Calculated properties

crystal, space group, functional, result
defect chalcopyrite CdGa2Te4, I-4, DFT (LDA), cell volume 425.4 Å³; number of atoms in the cell 14
orthorhombic CaNiTa2N4, Cmcm, DFT-r2SCAN, unit cell volume (32 atoms) 355.5 Å³; volume per atom 11.11 Å³
rhombohedral NiAl, R-3m, MEAM (force field), "volume of the conventional unit cell (hexagonal axes, 6 atoms) 77.09 Å³"
orthorhombic AgHg2BS4, Pmn2_1, DFT-r2SCAN, cell volume 333.1 Å³; number of formula units Z 2
monoclinic BaPtSb2, P2/m, r2SCAN+rVV10, unit-cell volume 116.0 Å³; number of formula units Z 1; volume per atom 28.99 Å³
Ca2CdI6, C2/m, SevenNet-l3i5+D3(BJ) (machine-learned potential), unit cell volume (18 atoms) 680.3 Å³; volume per atom 37.79 Å³
tetragonal Ba2Ni4Ga3Sn, P-4m2, DFT-r2SCAN, cell volume 198.7 Å³; number of formula units Z 1
RbBiF4, R-3m, DFT-PBEsol, "unit cell volume (hexagonal axes, Z = 3) 326.3 Å³"